First-principles data

[DFT (PBEsol)] orthorhombic Ag3CuSe2 [Ibam] (remark: doubtful: it relaxed to a cell whose proportions differ from the given one's by over 8%): cell volume = 443.6 Å³, number of atoms in the cell = 24, volume per atom = 18.48 Å³
[PET-MAD-S 1.6 (machine-learned potential)] monoclinic Sr2SnTe3 [C2/c]: volume of the unit cell (24 atoms) = 861.9 Å³
[SevenNet-0 (machine-learned potential)] CaLaPTe [R3m]: conventional cell volume (hexagonal axes, 12 atoms) = 361.4 Å³
[r2SCAN meta-GGA] cubic BaZrO3: unit-cell volume (Z = 1) = 74.40 Å³
[r²SCAN+rVV10] monoclinic K2Nb3Cl9 [C2/m]: unit cell volume = 1390 Å³, number of atoms in the cell = 56, volume per atom = 24.83 Å³
[r²SCAN+U+rVV10] triclinic Li2Mo2O7 [P-1]: conventional cell volume = 265.3 Å³, number of atoms in the cell = 22
[PET-OMat-S (machine-learned potential)] cubic Cd4Te3S [P-43m]: unit cell volume = 268.8 Å³, number of formula units Z = 1, volume per atom = 33.61 Å³
[r2SCAN meta-GGA] tetragonal YLaRu2Sn2 [P4mm]: volume of the conventional unit cell = 144.8 Å³, number of formula units Z = 1